hybrid DFT (HSE06) gives Sb substituting for As (9-fold site) in SrRh6As4 (P-6m2) (1 in 12) a ΔE$_{sub}$ of 0.37 eV.
DFT (r2SCAN) gives $\mathrm{Zr_{La}}$ (18-fold site) in LaCo$_4$B (P6/mmm) (site fraction 1/6) (remark: doubtful) a ΔE$_{sub}$ of -1.18 eV.
TM gives $\mathrm{Pt_{Ni}}$ in Y$_2$NiZn (Fm-3m) (site fraction 1/8) (remark: doubtful: it includes the strain energy of another functional's geometry) a ΔE$_{sub}$ of -1.69 eV.
PET-OMat-S (machine-learned potential) gives $\mathrm{Mo_{Ag}}$ in orthorhombic AgCNS (site fraction 1/8) a ΔE$_{sub}$ of 1.87 eV.
DFT (LDA) predicts that $\mathrm{Ge_{Sn}}$ in Sr$_2$Pt$_4$Ga$_3$Sn (P-4m2) (site fraction 1/4) (remark: doubtful: it includes the strain energy of another functional's geometry) has a ΔE$_{sub}$ of -0.18 eV.
DFT (LDA) predicts that N substituting for S (3-fold site) in MgTi4S8 (R-3m) (1 in 32) (remark: doubtful: it includes the strain energy of another functional's geometry) has a ΔE$_{sub}$ of 0.57 eV.
r2SCAN+SOC predicts that $\mathrm{Ag_{Y}}$ in tetragonal YSi$_2$ (site fraction 1/18) (remark: doubtful: it includes the strain energy of another functional's geometry) has a ΔE$_{sub}$ of 4.07 eV.
DFT-PBEsol gives $\mathrm{Mo_{V}}$ (next to 1 Rh and 13 V) in V$_7$Rh (I4/mmm) (site fraction 1/28) a ΔE$_{sub}$ of -0.08 eV.